Rb2Si2S5 [C2/c, #15] / r2SCAN+rVV10 / molar heat capacity at constant volume at 50 K: 70.2 J/(mol K) / molar heat capacity at constant volume at 100 K: 120.6 J/(mol K) / molar heat capacity at constant volume at 200 K: 171.0 J/(mol K) / molar heat capacity at constant volume at 298 K: 193.5 J/(mol K) / molar heat capacity at constant volume at 600 K: 215.1 J/(mol K) / molar heat capacity at constant volume at 1000 K: 221.4 J/(mol K)